{"formula": "4H-silicon carbide", "case": "substitutional B on the C site neighboring substitutional Ge on the Si site", "xc": "DFT-r2SCAN", "(1+/0) CTL above the VBM [eV]": -0.09, "(0/1−) CTL above the VBM [eV]": 0.36}
{"formula": "Ti6GeN", "sg": "R-3m", "xc": "DFT-r2SCAN", "elastic constant C11 [GPa]": 256, "elastic constant C12 [GPa]": 107, "elastic constant C13 [GPa]": 91.3, "elastic constant C33 [GPa]": 242, "elastic constant C44 [GPa]": 67.8, "elastic constant C14 [GPa]": 20.1}
{"formula": "Os3Be17", "sg": "Im-3", "xc": "DFT-r2SCAN", "plasma energy [eV]": 1.81, "rms Fermi velocity ⟨v_F²⟩^(1/2) [×10⁵ m/s]": 2.95, "product of resistivity and mean free path [×10⁻¹⁶ Ω m²]": 46.1}
{"formula": "palladium(II) fluorosulfate (PdS2O6F2)", "sg": "P-3", "case": "300 K", "xc": "r²SCAN+rVV10", "upper cut-off frequency enclosing 90% of the integrated spectral thermal conductivity κ(ω) [1/cm]": 124}
{"formula": "ZnGa2GeN4", "sg": "Pmn21", "case": "substitutional Li on the Zn site", "xc": "r²SCAN, against HSE06's band edges", "EA − EV [eV]": 0.44, "ionization energy of the deepest defect level, measured from the nearer band edge [eV]": 0.44}
{"formula": "SrCd4Se2S3", "sg": "Immm", "xc": "DFT-HSE06", "theoretical min. direct gap [eV]": 1.587}
{"formula": "CsLiMgS2", "sg": "C2/m", "xc": "r²SCAN + spin-orbit coupling", "valence-band spin splitting [meV]": 0.00, "valence-band spin-splitting constant [eV Å]": 0.00, "spin splitting of the conduction band [meV]": 0.00, "CB spin-splitting coefficient α [eV Å]": 0.00}
{"formula": "Rb2SnBr2F4", "sg": "I4/mmm", "xc": "r²SCAN+rVV10 shifted to the HSE06 gap", "refractive index in the long-wavelength limit": 1.62, "optical dielectric constant": 2.63, "refractive index n (λ = 589 nm)": 1.64, "birefringence Δn at long wavelengths": 0.115, "Δn at 589 nm": 0.130, "Abbe number": 43}
{"formula": "MgZr2C", "sg": "R-3m", "xc": "DFT-r2SCAN", "enthalpy of formation [eV per atom]": -0.6}
{"formula": "LiPb2GaCl6", "sg": "R3", "xc": "r²SCAN+rVV10", "per-atom electron population of the occupied Cl(3p) states": 5.5, "barycentre of the filled part of the Cl 3p band referenced to the valence band edge Ev [eV]": -2.64}
{"formula": "Pt4I3Br9", "sg": "P1", "xc": "DFT-HSE06", "theoretical band gap Eg [eV]": 1.5}
{"formula": "Nb7Rh", "sg": "R-3m", "xc": "DFT-r2SCAN", "⟨q_Bader⟩(Nb) [e]": 0.20, "⟨q_Bader⟩(Rh) [e]": -1.38}